CrHf3N5 (P-6m2) by r2SCAN → volume of the conventional unit cell 117.2 Å³, number of atoms in the cell 9
α-C2Ce by PET-OMat (a learned potential that was trained on PBE), at its own relaxed structure and not DFT's → volume of the conventional unit cell 89.40 Å³, number of atoms in the cell 6